Computed values

[r²SCAN+rVV10] trigonal SiO2(01-11) on monoclinic MgV2O6(001): smallest cross-interface atomic separation = 1.62 Å
[r²SCAN+rVV10] orthorhombic PtGe2(010) on rock-salt NiO(100): smallest cross-interface atomic separation = 1.97 Å, interfacial dipole = 1.31 eV
[r²SCAN+rVV10] cubic YH2(111) on rhombohedral AlF3(0001): smallest cross-interface atomic separation = 2.24 Å, interfacial dipole = -3.40 eV
[r²SCAN+rVV10] cubic CoSi2(111) on tetragonal Bi2O2Se(101): smallest cross-interface atomic separation = 1.67 Å, interfacial dipole = 1.60 eV
[r²SCAN+rVV10] B2 HoRh(110) on SiO2(100) [P41212]: smallest cross-interface atomic separation = 2.26 Å
[r²SCAN+rVV10] Fm-3m Au(100) on Fm-3m SrSe(100), fit 2: smallest cross-interface atomic separation = 2.76 Å, interfacial dipole = 1.83 eV
[r²SCAN+rVV10] tetragonal TaP(001) on rhombohedral LaCuO2(11-20): smallest cross-interface atomic separation = 1.92 Å, interfacial dipole = 2.99 eV
[r²SCAN+rVV10] Fdd2 PtF4(010) on P4/nmm BaHBr(101): smallest cross-interface atomic separation = 2.39 Å